Y₂In₂Se₅S (Cm)
functional: rVV10
unit cell volume (20 atoms): 578.6 Å³
volume per atom: 28.93 Å³

La₃Pd₃Sb₄ (I-43d)
functional: r2SCAN+rVV10
unit cell volume: 999.6 Å³
number of atoms in the cell: 40

LaMg₅Pt₂ (Immm)
functional: r²SCAN
unit cell volume: 348.6 Å³
number of atoms in the cell: 16

Li₂SbNbS₆ (R-3)
functional: PBEsol
unit cell volume (hexagonal axes, 30 atoms): 579.5 Å³

K₃SbSe₄ (R3c)
functional: r2SCAN+rVV10
unit cell volume (hexagonal axes): 1509 Å³
number of atoms in the cell: 48

TaTi3Si4 (Pmmm)
functional: SevenNet-l3i5 (machine-learned potential)
unit cell volume (Z = 1): 121.0 Å³

RbIn₂AcCl₆ (R3)
functional: r2SCAN+rVV10
unit cell volume (hexagonal axes): 990.6 Å³
number of atoms in the cell: 30

ordered Ta₀.₅Nb₀.₅Se₄ (P422)
functional: PET-MAD-S 1.6 (machine-learned potential)
unit cell volume (10 atoms): 230.1 Å³

Rb16K7SrRh8Cl48 (Cm)
functional: r²SCAN
unit cell volume (Z = 2): 5238 Å³

Ni₇Ge₂Si₂ (P3m1)
functional: SevenNet-l3i5 (machine-learned potential)
unit cell volume: 132.3 Å³
number of formula units Z: 1

CuHg₂BSe₄ (I-4)
functional: r²SCAN
unit cell volume (16 atoms): 358.7 Å³

Na₃LaO₃ (P-31m)
functional: HSE06
unit cell volume: 220.2 Å³
number of formula units Z: 2
volume per atom: 15.73 Å³